DFT results

formula  symmetry  method  remark  result
monoclinic SrTa2S5O  Cm, No. 8  r²SCAN  -  cell volume V 402.7 Å³; number of atoms in the cell 18; volume per atom 22.37 Å³
KAgO2  P2/m  SevenNet-l3i5 (machine-learned potential)  -  cell volume V (4 atoms) 68.39 Å³
monoclinic Sc4CS  C2/m, No. 12  r²SCAN  -  cell volume V 234.7 Å³; number of formula units Z 2
wurtzite gallium nitride  -  PBEsol  -  cell volume V 47.32 Å³; number of atoms in the cell 4; volume per atom 11.83 Å³
cubic Li3Ag  Fm-3m, No. 225  PBE  -  cell volume V (Z = 4) 269.1 Å³
In5P3As2  I-4m2  PBE  -  cell volume V 553.5 Å³; number of atoms in the cell 20
trigonal Pb2GeTe3  P3m1, No. 156  PBEsol  -  cell volume V 370.3 Å³; number of formula units Z 2
Au7Sn  Fm-3m  r2SCAN+SOC  -  cell volume V (Z = 4) 576.2 Å³
monoclinic mercury sulfide  Cm, No. 8  PBEsol  -  cell volume V (Z = 12) 613.0 Å³
Mg4GeSe3S2  Cm  r²SCAN  -  cell volume V (20 atoms) 397.2 Å³
monoclinic CsAgHfS3  P2_1/m, No. 11  HSE06  -  cell volume V (Z = 2) 315.5 Å³; volume per atom 26.29 Å³
CuInTe2  I-42d  PBEsol  -  cell volume V 474.7 Å³; number of atoms in the cell 16
rhombohedral potassium niobate  R-3, No. 148  r²SCAN  -  cell volume V (hexagonal axes) 456.0 Å³; number of atoms in the cell 30
HgCdSe2  P3m1  PBEsol  -  cell volume V 114.2 Å³; number of formula units Z 1; volume per atom 28.55 Å³
α-hafnium  -  LDA  -  cell volume V 41.77 Å³; number of atoms in the cell 2
cubic Mg2PdSb  Fm-3m, No. 225  r²SCAN  -  cell volume V (16 atoms) 309.8 Å³
celestine (SrSO4)  Pnma  RPBE  -  cell volume V (Z = 4) 342.0 Å³
tetragonal ScVSi2S2  P4mm, No. 99  SevenNet-0 (machine-learned potential)  doubtful: it relaxed to a cell whose proportions differ from the given one's by over 8%  cell volume V 98.34 Å³; number of formula units Z 1
monoclinic CuNbO3  C2/m, No. 12  r²SCAN  -  cell volume V 550.4 Å³; number of formula units Z 8
Pd  Fm-3m  r²SCAN  -  cell volume V (4 atoms) 59.75 Å³
orthorhombic Zr2Pd4HgAu  Cmmm, No. 65  HSE06  -  cell volume V 271.8 Å³; number of formula units Z 2; volume per atom 16.99 Å³
hexagonal dicobalt germanide  P6_3/mmc, No. 194  SevenNet-l3i5 (machine-learned potential)  -  cell volume V 69.59 Å³; number of atoms in the cell 6
monoclinic CuGaZrTe3  P2_1/m, No. 11  r2SCAN+rVV10  -  cell volume V 318.2 Å³; number of formula units Z 2; volume per atom 26.52 Å³
rhombohedral Co4NiCu3  R-3m, No. 166  PBEsol  -  cell volume V (hexagonal axes) 257.3 Å³; number of atoms in the cell 24; volume per atom 10.72 Å³